Ba3AgIn2 in Cmmm
functional: DFT (r2SCAN)
interband ε2 (3 eV): 7.3
interband ε2 (5 eV): 3.7

Co₈IrS₈ in Fm3̄m
functional: DFT (r2SCAN)
interband ε2 (3 eV): 11
interband ε2 (5 eV): 2.1

ScGe (scandium monogermanide) in I4₁/amd
functional: DFT (r2SCAN)
interband ε2 (0.5 eV): 44
interband ε2 (0.75 eV): 20
interband ε2 (1 eV): 23
interband ε2 (1.25 eV): 19
interband ε2 (1.5 eV): 14
interband ε2 (2 eV): 17

GaMn₂Nb in Fm3̄m
functional: DFT (r2SCAN)
interband ε2 (0.5 eV): 20
interband ε2 (0.75 eV): 19
interband ε2 (1 eV): 24
interband ε2 (1.25 eV): 24
interband ε2 (1.5 eV): 28
interband ε2 (2 eV): 19

Au₂SbZn in R3̄m
functional: DFT (r2SCAN)
interband ε2 (0.5 eV): 65
interband ε2 (0.75 eV): 53
interband ε2 (1 eV): 48
interband ε2 (1.25 eV): 40
interband ε2 (1.5 eV): 30
interband ε2 (2 eV): 20

In₈La₃Ni₃ in C2/m
functional: DFT (r2SCAN)
interband ε2 (0.5 eV): 79
interband ε2 (0.75 eV): 44
interband ε2 (1 eV): 34
interband ε2 (1.25 eV): 32
interband ε2 (1.5 eV): 28
interband ε2 (2 eV): 22

AlLa₂Rh₃Si₄ in P4̄m2
functional: DFT (r2SCAN)
interband ε2 (0.5 eV): 62
interband ε2 (0.75 eV): 39
interband ε2 (1 eV): 30
interband ε2 (1.25 eV): 27
interband ε2 (1.5 eV): 20
interband ε2 (2 eV): 11

Mg₃Pt₂Zr₂ in R3̄m
functional: DFT (r2SCAN)
interband ε2 (0.5 eV): 54
interband ε2 (0.75 eV): 30
interband ε2 (1 eV): 27
interband ε2 (1.25 eV): 26
interband ε2 (1.5 eV): 14
interband ε2 (2 eV): 18

As₃Rh₆ScSi in P6̄m2
functional: DFT (r2SCAN)
interband ε2 (3 eV): 16
interband ε2 (5 eV): 9.8

Ca₂GeSiZn₂ in P6̄m2
functional: DFT (r2SCAN)
interband ε2 (3 eV): 10
interband ε2 (5 eV): 7.8

Fe₅TiV₄ in P4/mmm
functional: DFT (r2SCAN)
interband ε2 (0.5 eV): 57
interband ε2 (0.75 eV): 28
interband ε2 (1 eV): 25
interband ε2 (1.25 eV): 26
interband ε2 (1.5 eV): 23
interband ε2 (2 eV): 17

Heusler Au₂InZr
functional: DFT (r2SCAN)
interband ε2 (3 eV): 12
interband ε2 (5 eV): 9.6

C₂CuSSc₄ in P6̄m2
functional: DFT (r2SCAN)
interband ε2 (0.5 eV): 5.6
interband ε2 (0.75 eV): 11
interband ε2 (1 eV): 15
interband ε2 (1.25 eV): 5.1
interband ε2 (1.5 eV): 6.0
interband ε2 (2 eV): 14

S₃SbSc₄ in P6₃/mmc
functional: DFT (r2SCAN)
interband ε2 (3 eV): 5.1
interband ε2 (5 eV): 6.1

AsBi₃Ni₁₈S₁₆ in I4/mmm
functional: DFT (r2SCAN)
interband ε2 (0.5 eV): 77
interband ε2 (0.75 eV): 51
interband ε2 (1 eV): 38
interband ε2 (1.25 eV): 30
interband ε2 (1.5 eV): 23
interband ε2 (2 eV): 23

CoInSb in F4̄3m
functional: DFT (r2SCAN)
interband ε2 (3 eV): 15
interband ε2 (5 eV): 9.6